DFT results

Calculations on palladium(001) on niobium pentoxide (110) (B-type pentoxide structure) with r2SCAN+rVV10 with HSE06 band edges yield a Schottky barrier to the conduction band of 1.59 eV.
Calculations on Ba2AgGaS4 [P21/c] with r2SCAN+rVV10 yield a shear modulus of 20.8 GPa, a Young's modulus of 54.9 GPa, a Poisson's ratio of 0.32, a density of 4.73 g/cc, an incompressibility K of 48.2 GPa and an elastic anisotropy (universal index) of 1.0.
With r2SCAN meta-GGA, we obtain for K2BO3 [P63/mmc] a d_NN(B–O) of 1.36 angstrom and a d_NN(K–O) of 2.67 angstrom.
Calculations on Cd2FeI6 [C2/m] with r2SCAN+U+rVV10 yield a m*_e (∥ layers) of 1.1 m0, an electron effective mass for density of states calculations of 2.7 m0, a N_c at 300 K of 1.1e+20 cm⁻³, a ΔE to next CB (same spin) of 0.20 eV, an effective hole mass of 2.0 m0 and a m_h* (∥ layers) of 1.4 m0.
With r2SCAN meta-GGA, we obtain for 2H-ZnS a hole polaron binding energy (Fröhlich model) of 47 meV and a Fröhlich polaron binding energy E_p (electron) of 22 meV.
Calculations on CsLiCdTeSe [C2221] with SOGGA yield a static dielectric constant ε_0 of 10.5.
With r2SCAN+rVV10, we obtain for K2LaYTe4 [P2/m] a conduction-band effective mass at 4° from the a axis of 0.51 m0, an electron effective mass along b of 0.53 m0 and an electron m* at 4° relative to the a–b plane normal of 0.81 m0.
Calculations on LaPtO3 [Pbcm] with HSE06 hybrid DFT yield a m_dh* of 10 m0 and a valence-band effective DOS at 300 K of 8.5e+20 cm⁻³.
With r2SCAN+rVV10 with HSE06 band edges, we obtain for monoclinic zinc tungstate (010) with a cubic niobium(110) overlayer (remark: this method failed a lab check: a barrier's change between two metals on one substrate) a Schottky barrier to the conduction band of 0.349 eV and a Schottky barrier to the valence band of 4.00 eV.
Calculations on KZrSnF7 [Pmna] with r2SCAN meta-GGA yield a mean Bader charge on potassium atoms of 0.92 e, a mean Bader charge on zirconium atoms of 2.89 e, a mean Bader charge on tin atoms of 1.62 e and a mean Bader charge on fluorine atoms of -0.78 e.
With r2SCAN+U, we obtain for Cs2Mg3NpF12 [R-3m] an absolute difference between majority- and minority-spin VBM energies of 1.06 eV and an opposite-spin CBM relative to the overall CBM of 0.34 eV.
Calculations on Mg8Pt2In [C2/m] with r2SCAN meta-GGA yield an interband contribution to ε_2 at 3 eV of 7.8 and an interband contribution to ε_2 at 5 eV of 3.0.